First-principles data

1. CsNaOsO4 (I-4): PBEsol conventional cell volume 322.2 Å³, number of formula units Z 2
2. Zn3SiO5 (P4/nmm): MACE-MPA-0 (machine-learned potential) conventional cell volume (18 atoms) 198.2 Å³
3. Ir4CuNi3 (Fmm2, #42): PET-OMat-S (machine-learned potential) conventional cell volume (Z = 4) 415.8 Å³
4. KYS2 (P-3m1, #164): PBEsol conventional cell volume 101.8 Å³, number of atoms in the cell 4